Calculated properties

1. diamond cubic Si (space group Fd-3m), Se on Si's site next to interstitial O: DFT-HSE06 binding energy of the complex (positive means attraction) for Fermi level at the valence band maximum 0.32 eV, binding energy of the complex (positive means attraction) for Fermi level in the middle of the gap 0.29 eV, binding energy of the complex (positive means attraction) for Fermi level at the conduction band minimum 0.20 eV, binding energy of the complex (positive means attraction) for neutral defects 0.20 eV
2. tetragonal Cd2GeSiP4 (space group I-4, tetragonal), point defect V_Si, in the growth that favours it most: r²SCAN with HSE06 band edges formation energy (charge -3, Fermi level at VBM) 7.09 eV, formation energy (charge -4, Fermi level at VBM) 8.84 eV
3. tetragonal Ag5CaF8 (space group I-4, tetragonal): DFT-r2SCAN magnetization M 0.07 μB per atom
4. monoclinic Au11BaSi (space group C2/m, monoclinic): DFT-r2SCAN zz component of the Ba electric-field-gradient tensor in its principal axis system -1.26 ×10²¹ V/m², Ba quadrupolar asymmetry parameter ηQ 0.59, modulus of the barium nuclear quadrupole coupling e²Qq/h 7.18 MHz, highest nuclear quadrupole resonance frequency of barium 3.79 MHz, zz component of the Si electric-field-gradient tensor in its principal axis system -4.11 ×10²¹ V/m², Si quadrupolar asymmetry parameter ηQ 0.65
5. cubic AlIn3P4 (space group P-43m, cubic): DFT-r2SCAN convex hull distance ΔE_hull 9 meV atom⁻¹, cohesive energy 3.50 eV/atom, density 4.23 g/cm3
6. triclinic In2SiSeS2 (space group P-1, triclinic): DFT-HSE06 calculated bandgap energy 1.70 eV
7. orthorhombic CoLa2 (space group Pnma, orthorhombic): DFT-r2SCAN Fermi-level density of states 0.84 per eV per atom
8. Y2PdN2 (space group I4/mmm): DFT-r2SCAN reflectance (λ = 450 nm) 23 %, reflectance (λ = 550 nm) 36 %, reflectance (λ = 633 nm) 45 %, reflectance (λ = 650 nm) 47 %
9. orthorhombic VAlF5 (space group Immm, orthorhombic): DFT-HSE06 calculated bandgap energy 4.38 eV
10. orthorhombic ZrRhLiO4 (space group Imma, orthorhombic): DFT-r2SCAN cell volume per atom 11.7 Å³ per atom
11. tetragonal Ru2LaSrGe2 (space group P4mm, tetragonal): DFT-r2SCAN E_f -0.63 eV/atom
12. Al0.625Ga0.375P0.625Sb0.375/In0.3125Ga0.6875As0.9375P0.0625 interface grown on GaAs(110): HSE06 with spin–orbit coupling conduction band offset (In0.3125Ga0.6875As0.9375P0.0625 relative to Al0.625Ga0.375P0.625Sb0.375) -0.238 eV, valence band offset (Al0.625Ga0.375P0.625Sb0.375 relative to In0.3125Ga0.6875As0.9375P0.0625) -0.176 eV, calculated Eg(Al0.625Ga0.375P0.625Sb0.375) 1.383 eV, calculated Eg(In0.3125Ga0.6875As0.9375P0.0625) 0.968 eV
13. CuGaGeS4 (space group I-4), electrons: r²SCAN with spin–orbit coupling absolute Seebeck coefficient S(T = 300 K) at doping level N = 1e+18 cm⁻³ -469 μV/K, absolute Seebeck coefficient S(T = 300 K) at doping level N = 1e+19 cm⁻³ -276 μV/K, absolute Seebeck coefficient S(T = 300 K) at doping level N = 1e+20 cm⁻³ -114 μV/K, absolute Seebeck coefficient S(T = 300 K) at doping level N = 1e+21 cm⁻³ -44 μV/K
14. tetragonal GaCo2LiS4 (space group I-42m, tetragonal): DFT-HSE06 E_f -1.06 eV/atom
15. rhombohedral GeC (space group R-3m, rhombohedral): DFT-PBEsol wavenumber of the lowest-lying optical phonon at the Brillouin zone centre (negative if imaginary) 130.9 cm^-1, κl,avg (300 K) 142.5 W/(m·K), in-plane (⊥ c) lattice thermal conductivity at 300 K 150.6 W/(m·K), c-axis lattice thermal conductivity at 300 K 126.4 W/(m·K), directionally averaged lattice thermal conductivity at 300 K without isotope scattering 217.0 W/(m·K)
16. hexagonal Sn3Rh6CaSi (space group P-6m2, hexagonal): DFT-r2SCAN Ca 3d contribution to N(EF) in states per eV per Ca atom 0.20, Rh 4d contribution to N(EF) in states per eV per Rh atom 0.73, Sn 5s contribution to N(EF) in states per eV per Sn atom 0.033, Sn 5p contribution to N(EF) in states per eV per Sn atom 0.19, Si 3p contribution to N(EF) in states per eV per Si atom 0.12